Calculated properties

Within DFT (r2SCAN), PmTb2HoN4 (P2/m, No. 10) is found to have a unit-cell volume of 121.6 Å³, a number of atoms in the cell of 8 and a volume per atom of 15.20 Å³.
Within DFT (r2SCAN), ThAuAl2 (Cmcm) is found to have a unit cell volume (16 atoms) of 333.0 Å³.
Within AM05, W (Im-3m) is found to have a unit-cell volume (2 atoms) of 31.30 Å³.
ordered InAs0.25P0.25Sb0.5 (Cm, No. 8) was studied in vdW-DF3-opt2, where its cell volume (16 atoms) equals 496.4 Å³ and its volume per atom equals 31.03 Å³.
Ga2AlNAs2 (I-4m2, No. 119) was studied in PET-OMat-S (machine-learned potential), where its cell volume (Z = 2) equals 228.9 Å³.
Within r2SCAN+rVV10, CsKSiSe2S (C2/m) is found to have a unit cell volume of 769.2 Å³ and a number of formula units Z of 4.
Hg2STe (R3m) was studied in DFT (r2SCAN), where its volume of the conventional unit cell (hexagonal axes) equals 369.2 Å³ and its number of formula units Z equals 3.
Within DFT (PBE), BeSO4 (I-4) is found to have a unit cell volume (12 atoms) of 148.2 Å³.
Within r2SCAN+rVV10, RhMoCl6 (P2/c, No. 13) is found to have a unit cell volume of 361.4 Å³ and a number of atoms in the cell of 16.
Within rev-vdW-DF2, La2SnBr2 (P-3m1, No. 164) is found to have a conventional cell volume of 174.7 Å³ and a number of atoms in the cell of 5.
Within DFT (PBE), CdZnSeTe (P3m1, No. 156) is found to have a conventional cell volume of 117.8 Å³, a number of formula units Z of 1 and a volume per atom of 29.44 Å³.
InGaAlAs3 (P3m1, No. 156) was studied in DFT (r2SCAN), where its unit-cell volume (6 atoms) equals 147.8 Å³.